DFT results

* spinel Mg₂SiO₄, Zr_{Mg} defect, 1 of 8 replaced: DFT-LDA (remark: doubtful: it includes the strain energy of another functional's geometry) substitution energy E_sub 3.08 eV
* ZnNi₂O₄ (#88): r2SCAN+U rms vibrational amplitude of zinc along a single axis at T = 0 K 0.040 angstrom, rms vibrational amplitude of nickel along a single axis at T = 0 K 0.035 angstrom, rms vibrational amplitude of oxygen along a single axis at T = 0 K 0.051 angstrom
* Sc2Hf2Sn2C (I4/mmm): r2SCAN meta-GGA B0 100 GPa
* PdPt₃Zn (#11): r2SCAN meta-GGA avg. Bader vol. (Pd) 14.6 Å^3, avg. Bader vol. (Pt) 16.5 Å^3, avg. Bader vol. (Zn) 10.6 Å^3
* NiVO₃ (#2): r2SCAN+U centroid of the Ni-projected phonon DOS 221 cm⁻¹, centroid of the V-projected phonon DOS 315 cm⁻¹, centroid of the O-projected phonon DOS 457 cm⁻¹
* AmGeF₇ (#4): r2SCAN meta-GGA distance to the convex hull 0.0 meV/atom, atomization energy per atom 4.64 eV atom⁻¹, D_calc 5.75 g/cm3, DFT+SOC formation energy -3.277 eV atom⁻¹
* MgIn₂ (#10): r2SCAN meta-GGA electronic DOS at the Fermi energy 0.39 per eV per atom
* Ti3AlC2 (P63/mmc): r2SCAN+rVV10 D_calc 4.28 g/cm3, formation energy ΔEcp relative to the most competing phases -9 meV/atom, atomization energy per atom 6.55 eV atom⁻¹, total DOS at the Fermi energy 0.28 per eV per atom [experiment: density = 4.21 g/cm³]
* SrPbCdO2ICl (Cm): r2SCAN meta-GGA lowest zone-center optical phonon frequency (negative if imaginary) 51.08 cm⁻¹
* Ba2In6Sn (P-3m1): r2SCAN meta-GGA DOS(EF) (with SOC) 0.41 per eV per atom
* FeS2I (C2/m), +3% biaxial strain in the (001) plane: HSE06 hybrid DFT largest single-site spin moment (m_max) 1.265 μB
* InHf₃F₁₅ (#167), at 600 kelvin: r2SCAN meta-GGA frequency below which phonons contribute 50% of κL in 100 nm grains 73 cm⁻¹, frequency below which phonons contribute 90% of κL in 100 nm grains 196 cm⁻¹
* Na3Ga(PO4)2 (P-1): r2SCAN meta-GGA B0 53 GPa
* Ca₂Ti₆O₁₁N₂ (#8): r2SCAN meta-GGA electron band mass 2.50 m_0
* ordered SrSe₀.₇₅S₀.₂₅ (#166), Cr_{Sr} defect: HSE06 hybrid DFT donor level (+/0) above Ev 1.03 eV, donor level (+/0) below Ec 2.07 eV, acceptor level (0/-) above Ev 2.40 eV, acceptor level (0/-) below Ec 0.69 eV
* AgSe₂ (#58): r2SCAN meta-GGA shear modulus μ 16.3 GPa, Young's modulus 44.5 GPa, Poisson's coefficient ν 0.37, D_calc 6.26 g/cm3, K 56.0 GPa, universal anisotropy 0.29
* TeO₂ (#43), under 10 GPa pressure: DFT (PBEsol) lowest zone-center optical phonon frequency (negative if imaginary) 142.5 cm⁻¹
* K₃NpO₄(OH)₂·2H₂O (#14): r2SCAN+SOC spin-splitting energy ΔE (VB) 0.00 meV, valence-band spin-splitting strength αv 0.00 eV Å, conduction-band spin splitting Δc 0.00 meV, k-linear conduction-band spin-splitting coefficient 0.00 eV Å
* Cu₂MnIn (#225): BLYP μ_spin(Mn) 3.68 μB
* KTlO (C2/m): r2SCAN+SOC undoped electrical conductivity over relaxation time at 900 K 0.0012 ×10¹⁸ per Ω m s
* Sr-åkermanite (Sr₂MgSi₂O₇), electron carriers: r2SCAN+SOC thermopower at 600 K for a doping level of 1e+18 cm⁻³ -483 μV/K, thermopower at 600 K for a doping level of 1e+19 cm⁻³ -288 μV/K, thermopower at 600 K for a doping level of 1e+20 cm⁻³ -117 μV/K
* Cu6GaSn (Pmm2): r2SCAN meta-GGA interband ε2 at 0.5 eV 66, interband ε2 at 0.75 eV 23, interband ε2 at 1 eV 9.4, interband ε2 at 1.25 eV 5.1, interband ε2 at 1.5 eV 3.5, interband ε2 at 2 eV 3.7
* Ca₂Pd₂Sn (#71): HSE06 hybrid DFT lowest zone-center optical phonon frequency (negative if imaginary) 77.71 cm⁻¹
* AgBrCl (#8), 2D form, 2-layer slab: r2SCAN+D3(BJ) (remark: doubtful) electron work function 6.53 eV
* Cu2FeSbO6 (P1): r2SCAN+U distance to the convex hull 73 meV/atom, D_calc 6.27 g/cm3, DFT+SOC formation energy -1.265 eV atom⁻¹
* Cu₉Sc₅Se₁₂ (#3): r2SCAN+rVV10 net magnetization 0.00 μB/atom
* RbFe2I8 (C2/m): r2SCAN+U+rVV10 largest sphere-integrated spin magnetic moment 3.76 μB
* SrTiO₃ (#99), hole transport: r2SCAN+SOC largest ratio of power factor to scattering time at room temperature 30 ×10¹⁰ W/(m K² s), largest ratio of power factor to scattering time at 600 K 64 ×10¹⁰ W/(m K² s), largest ratio of power factor to scattering time at 900 K 90 ×10¹⁰ W/(m K² s)
* ZrTiOSe (P-6m2): WC average DOS within approximately ±0.2 eV of the Fermi level 0.676 states/eV per atom
* Na₂UO₃(TeO₃) (#146): r2SCAN shifted to the HSE06 gap ordinary refractive index at 589 nm 2.41, c-axis refractive index at 589 nm 2.36
* Cu₂NiSe₃ (#9): r2SCAN meta-GGA avg. Bader vol. (Cu) 14.2 Å^3, avg. Bader vol. (Ni) 13.5 Å^3, avg. Bader vol. (Se) 25.7 Å^3
* CeAl₂ (#227): LAK (remark: in its own antiferromagnetic order) net magnetization 0.00 μB/atom